With optB86b-vdW, we obtain for Ge$_{2}$Se$_{3}$ (R$\bar{3}$m, rhombohedral) a D$_{calc}$ of 5.71 g cm⁻³, an energy relative to competing phases of 20 meV per atom and a DOS(E$_{F}$) of 0.48 per eV per atom.